Computed values

B3LYP predicts that alpha-BiTaO4 has a volume of the unit cell of 345.6 Å³ and a number of atoms in the cell of 24.
DFT (PBEsol) gives Ca2PtRhSi2 in P21/m a volume of the unit cell (Z = 2) of 231.8 Å³ and a volume per atom of 19.32 Å³.
r²SCAN+rVV10 predicts that HfTe6Cl6 in Pbcm, orthorhombic has a volume of the unit cell (52 atoms) of 1574 Å³.
PET-OMat-S (machine-learned potential) predicts that YSc2GaN4 in Cm, monoclinic has a volume of the unit cell of 193.3 Å³ and a number of formula units Z of 2.
r2SCAN meta-GGA predicts that Ca3HgZn2Te6 in P3m1, trigonal has a volume of the unit cell (12 atoms) of 444.5 Å³.
DFT (PBE) predicts that ScSn2TaO6 in Pmm2, orthorhombic has a volume of the unit cell (Z = 1) of 144.3 Å³ and a volume per atom of 14.43 Å³.
PET-OMat-S (machine-learned potential) gives Cr3Pd in Pm-3n, cubic a volume of the unit cell of 106.6 Å³, a number of formula units Z of 2 and a volume per atom of 13.32 Å³.
r2SCAN meta-GGA predicts that K2La2IrO7 in R-3c, rhombohedral has a volume of the unit cell (hexagonal axes, Z = 6) of 1091 Å³.
r2SCAN meta-GGA predicts that ordered Sc0.2Ga0.8N in R3m, rhombohedral has a volume of the unit cell (hexagonal axes) of 347.1 Å³ and a number of atoms in the cell of 30.
r2SCAN meta-GGA predicts that K3Mn2P2F in Imm2, orthorhombic has a volume of the unit cell of 364.8 Å³ and a number of formula units Z of 2.
optB88-vdW predicts that CsLi2AsBr6 in R-3 has a volume of the unit cell (hexagonal axes) of 978.4 Å³ and a number of atoms in the cell of 30.
r2SCAN meta-GGA predicts that K2NbRuO6 in Fm-3m, cubic has a volume of the unit cell of 485.4 Å³ and a number of atoms in the cell of 40.
MACE-MPA-0 (machine-learned potential) gives MnMoGa2 in P21/m, monoclinic a volume of the unit cell of 116.0 Å³, a number of atoms in the cell of 8 and a volume per atom of 14.50 Å³.
DFT (PBEsol) gives ordered WSi0.5Ge0.5 in C2/m, monoclinic (remark: doubtful: it relaxed to a cell whose proportions differ from the given one's by over 8%) a volume of the unit cell of 118.7 Å³ and a number of atoms in the cell of 8.
DFT (PBEsol) gives ZnAlInS2Te2 in C2, monoclinic a volume of the unit cell of 373.7 Å³ and a number of formula units Z of 2.
PET-OMat-S (machine-learned potential) gives Bi2TeO6 in Aea2 a volume of the unit cell (Z = 4) of 508.4 Å³.
r2SCAN meta-GGA predicts that In3GaAlSb5 in Cm, monoclinic has a volume of the unit cell of 652.8 Å³, a number of formula units Z of 2 and a volume per atom of 32.64 Å³.
DFT (PBEsol) predicts that TiPt2Ni in I4/mmm, tetragonal has a volume of the unit cell of 109.9 Å³, a number of formula units Z of 2 and a volume per atom of 13.74 Å³.
SevenNet-0 (machine-learned potential) predicts that LiAu6Cd in P4/mmm, tetragonal has a volume of the unit cell (8 atoms) of 142.7 Å³.
r²SCAN+rVV10 predicts that KSi3P3 in Pmn21 has a volume of the unit cell of 327.9 Å³ and a number of atoms in the cell of 14.
r2SCAN meta-GGA predicts that Li2UMo2O10 in P-1, triclinic has a volume of the unit cell (15 atoms) of 228.0 Å³.
HSE06 hybrid DFT gives ordered Mg0.5Zn0.5Te in I-42d, tetragonal a volume of the unit cell of 501.6 Å³ and a number of atoms in the cell of 16.
r2SCAN meta-GGA gives Mg3Pd12In in P4/mmm, tetragonal a volume of the unit cell of 246.2 Å³ and a number of atoms in the cell of 16.
r²SCAN+U gives CaCr2F10 in C2 a volume of the unit cell (26 atoms) of 384.0 Å³.
HSE06 hybrid DFT predicts that WPO5 in C2/c, monoclinic has a volume of the unit cell (Z = 4) of 360.4 Å³.
rigid-ion Morse (force field) gives CoAl2O4 in Fd-3m, cubic (remark: not the ground state) a volume of the unit cell of 524.5 Å³ and a number of formula units Z of 8.
PBE+D3(BJ) predicts that rock-salt InP has a volume of the unit cell of 164.6 Å³ and a number of formula units Z of 4.
r2SCAN meta-GGA gives Sc2Pt2Ge3 in Cmcm a volume of the unit cell of 493.6 Å³ and a number of atoms in the cell of 28.
r2SCAN meta-GGA gives SrIr2 in Fd-3m, cubic a volume of the unit cell of 456.5 Å³ and a number of atoms in the cell of 24.
r²SCAN+U gives ScMoF6 in R-3, rhombohedral a volume of the unit cell (hexagonal axes, 24 atoms) of 358.8 Å³.
r2SCAN meta-GGA gives Al4CO4 in Cmc21, orthorhombic a volume of the unit cell of 445.7 Å³ and a number of formula units Z of 4.
PET-OMAD-S (machine-learned potential) gives Sr3PtAl2InSi2 in Amm2, orthorhombic a volume of the unit cell of 404.6 Å³, a number of formula units Z of 2 and a volume per atom of 22.48 Å³.